With GGA-PBE, we obtain for a (0001) slab of stannic oxide (SnO2) in No. 154 (8.3 Å slab) a surface energy σ of 0.57 J/m2.
With r²SCAN, we obtain for Be2Pt2Si in No. 156 a bulk resistivity at room temperature of 15.6 μΩ-cm.
Calculations on ZnCd2Br6 in No. 8 with r2SCAN+rVV10 yield a magnetic moment per atom of 0.00 μB per atom.
With r2SCAN+rVV10, we obtain for Ge2Cl3F in No. 8 a magnetic moment per atom of 0.00 μB per atom.
With PET-OMAD-S (machine-learned potential), we obtain for Ag3Al in No. 221 a transverse wave speed cT in a polycrystalline solid of 1.792 km s⁻¹ and an elastic Debye temperature θD of 237.9 K.
With LDA, we obtain for ordered W0.2Mo0.8As0.8P0.2 in No. 8 a density of electronic states g(E) within roughly 0.2 eV on either side of the Fermi level of 0.451 states/eV per atom.
With GGA-PBEsol, we obtain for AlAg in No. 164 a density of electronic states g(E) within roughly 0.2 eV on either side of the Fermi level of 0.303 states/eV per atom, a G_Hill of 25.21 GPa, an E_VRH of 69.85 GPa, a C11 of 142.6 GPa, a C12 of 80.05 GPa and a C13 of 77.25 GPa.
With r²SCAN, we obtain for OsCa2H6 in No. 225 a mass density of 4.90 g cm⁻³ and an energy relative to the most stable decomposition products of -260 meV atom⁻¹.
Calculations on Ni20Nb3B6 in No. 225 with r²SCAN yield a mass density of 8.70 g cm⁻³, an energy relative to the most stable decomposition products of -12 meV atom⁻¹, a cohesive energy of 5.51 eV per atom and a DOS at EF of 0.67 per eV per atom.
Calculations on lithium tetrafluoroberyllate (Li2BeF4) in No. 173 with r²SCAN yield a mass density of 1.69 g cm⁻³, an energy relative to the most stable decomposition products of 69 meV atom⁻¹ and a cohesive energy of 4.76 eV per atom.
Calculations on copper thiophosphate (Cu3PS4) in No. 121 with r²SCAN yield an electronic part of the relative permittivity (εel) of 9.11, a frequency of the softest optical mode at the Brillouin-zone center of 73 cm⁻¹, a wavenumber of the highest vibrational mode at the Brillouin zone center with TO–LO splitting of 489 cm⁻¹ and a polar coupling factor 1/ε(∞) − 1/ε(0) of 0.0165.
Calculations on CuBr-IV in P4/nmm with HSE06+D3 yield a calculated Eg (direct) of 2.44 eV, a mass density of 5.73 g cm⁻³ and an energy relative to the most stable decomposition products of 27 meV atom⁻¹. In the lab, CuBr (F-43m) shows a band gap of 3.08 eV (direct) and a density of 5 g/cm³.
With PBE+D3(BJ), we obtain for an atomically thin sheet of WNbS4 in No. 8 (2-layer slab) a cleavage energy Ecl of 0.65 J/m2.
Calculations on NiCl3 in Fdd2 with GGA-PBE yield a maximum on-site magnetic moment of 1.37 μ_B, a magnetization of 0.00 T and a magnetic energy difference ΔE = E_other − EFM (lowest-energy other order) of -3 meV per magnetic atom.
With r²SCAN, we obtain for BePtSi in No. 20 a magnetic moment per atom of 0.00 μB per atom.
With r²SCAN, we obtain for IrRhLa2 in No. 38 a mass density of 10.01 g cm⁻³, a cohesive energy of 5.86 eV per atom and a DOS at EF of 0.26 per eV per atom.
Calculations on A15 Ta3Si with PET-OMAD-S (machine-learned potential) (remark: without LO-TO splitting) yield a highest optical phonon frequency at Γ of 273 cm⁻¹.
Calculations on IrCsCl5 in No. 13 with r2SCAN+rVV10 yield a maximum on-site magnetic moment of 0.46 μ_B, a magnetization of 0.00 T and a magnetic energy difference ΔE = E_other − EFM (lowest-energy other order) of -2 meV per magnetic atom.
Calculations on Tc2LaSi2B in No. 123 with GGA-PBEsol yield a mean linear thermal expansion coefficient at 300 K (full QHA, PBEsol) of 7.1 10⁻⁶/K and a PBEsol percentage of the other modes' thermal expansion cancelled at 300 K by phonons that stiffen on expansion of 0.0 %.
With r²SCAN, we obtain for hafnium disulphide (HfS2) in No. 166 a ΔEf of -1.80 eV per atom.
Calculations on MoCrNa2S4 in No. 156 (double counting: following, kelvin: 600) with PBEsol+DMFT at 600 K yield a proportion of states on the magnetic ions at the poorer edge of the DMFT band gap, defined as 0 if the gap is absent or set by a broad band of 73 %.
Calculations on substitutional potassium on the barium site (K_Ba) in Fe2BaPAs in No. 107 (on 1 of 5 sublattice sites) with BLYP (remark: doubtful: it includes the strain energy of another functional's geometry) yield an energy of substitution of 0.99 eV.
With GGA-PBEsol, we obtain for CdBa in No. 221 an electron-phonon coupling strength λ of 0.429 and an electron mean free path λ (300 K) of 6.800 nm.
With r²SCAN, we obtain for BaNi2As2O8 in No. 148 a calculated Eg of 3.17 eV.